C₁₃H₁₀Br₂N₂O in C2/c; r²SCAN+rVV10 shifted to the HSE06 gap; RI at 589 nm (26° from the c axis): 1.71; b-axis refractive index at 589 nm: 1.82; n (λ = 589 nm, E at 29° to a): 2.14
In₃AlNAs₃ in P3m1; GGA-PBEsol; C44: 23.90 GPa; ν_VRH: 0.321; Vickers hardness HV from an empirical formula: 4.181 GPa; polycrystalline longitudinal sound velocity: 4.399 km/s; transverse elastic wave velocity in the polycrystal: 2.260 km/s; elastic Debye temperature θD: 263.6 K
HfRhAuZn in I-4m2; r²SCAN; σ_abs/V for a small spherical nanoparticle in water at λ = 400–700 nm: 12 μm²/μm³; σ_abs/V for a small spherical nanoparticle in water at λ = 700–1350 nm: 3.8 μm²/μm³
Y₄Mg₇Ge₆ in C2/m; r²SCAN; average net Bader charge per Y atom: 1.59 e; average net Bader charge per Mg atom: 1.50 e; average net Bader charge per Ge atom: -2.81 e
Rb₂SbBrCl₆ in P1̄; r²SCAN+rVV10; size of the Br NMR quadrupolar coupling CQ: 52.8 MHz; highest NQR transition frequency for Br: 27.5 MHz
KWOsO₆ in P312; PET-OMat-S (machine-learned potential); C44: 13.52 GPa; ν_VRH: 0.280; polycrystalline longitudinal sound velocity: 3.640 km/s; transverse elastic wave velocity in the polycrystal: 2.014 km/s; elastic Debye temperature θD: 263.8 K
MgFeF₄(0 1 0) surface in Cmmm, outermost layer F, subsurface MgFeF₂; r²SCAN+U; occupied surface-state energy referenced to the valence band top: 0.64 eV; mean tensile surface stress (τ11 + τ22)/2: -0.1 N/m
AgCuAl2 in Pmm2; GGA-PBEsol; compression modulus: 116 GPa